DFT results

Pd$_{3}$SeS$_{5}$ (space group R3), +1% biaxial strain in the (0001) plane; HSE06+D3(BJ); density of states within about 0.2 eV of the Fermi level 0.205 states/eV per atom
B$_{3}$AlN$_{3}$As (space group Amm2), at 1.5 GPa; DFT-PBEsol; density of states within about 0.2 eV of the Fermi level 0.109 states/eV per atom
Au$_{5}$Pt$_{3}$ (space group P4/mmm); DFT-HSE06; density of states within about 0.2 eV of the Fermi level 0.344 states/eV per atom
Sc2PBi (space group P63/mmc), +0.5% biaxial strain in the (11-20) plane; DFT-r2SCAN; density of states within about 0.2 eV of the Fermi level 0.441 states/eV per atom; energy relative to the unstrained cell 0.514 meV/atom; mean in-plane stress, positive in tension 0.646 GPa
TiPtNiCd (space group I$\bar{4}$m2), on the lattice of TiPtNiZn; DFT-r2SCAN; density of states within about 0.2 eV of the Fermi level 0.456 states/eV per atom; mean Fermi velocity 1.894 10⁵ m/s; largest spin moment on one atom 0.000 μB
TiPdGe (space group P$\bar{6}$2m), +1.2% biaxial strain in the (0001) plane; DFT-r2SCAN; density of states within about 0.2 eV of the Fermi level 0.402 states/eV per atom; energy relative to the unstrained cell 2.143 meV/atom; mean in-plane stress, positive in tension 2.046 GPa
V$_{2}$Al (space group I4/mmm); rev-vdW-DF2; density of states within about 0.2 eV of the Fermi level 0.923 states/eV per atom; mean Fermi velocity 2.772 10⁵ m/s
Cu2HfP2 (space group P-3m1), (10-11) surface, 8.6 Å film; DFT-PBEsol; density of states within about 0.2 eV of the Fermi level 0.423 states/eV per atom
SrPd$_{2}$Si$_{2}$ (space group P4/nmm), +3.38% shear strain between [001] and [110]; DFT-PBEsol; density of states within about 0.2 eV of the Fermi level 0.456 states/eV per atom; energy relative to the unstrained cell 3.688 meV/atom; shear stress 1.942 GPa
Ti$_{2}$VSi$_{2}$ (space group P4/mbm); SCAN+rVV10; density of states within about 0.2 eV of the Fermi level 0.490 states/eV per atom
CaLaGaSi (space group Amm2); DFT-PBEsol; density of states within about 0.2 eV of the Fermi level 0.481 states/eV per atom; mean Fermi velocity 3.027 10⁵ m/s; shear modulus (Hill average) 35.62 GPa; Young's modulus (Hill average) 88.51 GPa; Drude plasma energy (mean over directions) 2.221 eV; resistivity times mean free path, ρλ (mean over directions) 34.45 10⁻¹⁶ Ω m²
RuCu3Al6 (space group P3m1); optB88-vdW; density of states within about 0.2 eV of the Fermi level 0.203 states/eV per atom
Ni$_{2}$AuZn, (100) surface slab, about 8 Å thick (on the ordered crystal's own axes), with Pt for the outermost Au; DFT-PBEsol (remark: doubtful); density of states within about 0.2 eV of the Fermi level 1.163 states/eV per atom; largest spin moment on one atom 0.219 μB
Ru$_{2}$CoCu (space group P$\bar{6}$m2); HSEsol; density of states within about 0.2 eV of the Fermi level 0.603 states/eV per atom; spin polarisation near the Fermi level 17.25 %; largest spin moment on one atom 2.232 μB
Ta$_{3}$Cu (space group P4/mmm); PBEsol+SOC; density of states within about 0.2 eV of the Fermi level 0.981 states/eV per atom
Co$_{3}$AgCu$_{4}$ (space group Pmm2); DFT (LDA); density of states within about 0.2 eV of the Fermi level 0.830 states/eV per atom; spin polarisation near the Fermi level -56.93 %; largest spin moment on one atom 1.421 μB
ordered Ga$_{0.5}$Al$_{0.5}$Ni (space group Fm$\bar{3}$m); rMS-RPBEl; density of states within about 0.2 eV of the Fermi level 0.428 states/eV per atom; mean Fermi velocity 7.144 10⁵ m/s
Ir$_{3}$CuAl$_{4}$ (space group P2/m); rSCAN; density of states within about 0.2 eV of the Fermi level 0.323 states/eV per atom
Si4C3Ge (space group Pm), +3.6% shear strain between [100] and [010]; DFT-PBEsol; density of states within about 0.2 eV of the Fermi level 0.135 states/eV per atom; energy relative to the unstrained cell 4.961 meV/atom; shear stress 3.523 GPa
CaCuAl (space group I4/mmm); AM05; density of states within about 0.2 eV of the Fermi level 0.353 states/eV per atom
Ag$_{2}$Ni$_{3}$In (space group R$\bar{3}$m); DFT (LDA); density of states within about 0.2 eV of the Fermi level 0.749 states/eV per atom
LaScPtNiZn$_{4}$ (space group Amm2); DFT-r2SCAN; density of states within about 0.2 eV of the Fermi level 0.457 states/eV per atom
SrMg$_{2}$InSn (space group I4mm); optB88-vdW; density of states within about 0.2 eV of the Fermi level 0.243 states/eV per atom
MgPd$_{3}$Au$_{2}$ (space group P$\bar{3}$m1); DFT-r2SCAN; density of states within about 0.2 eV of the Fermi level 0.214 states/eV per atom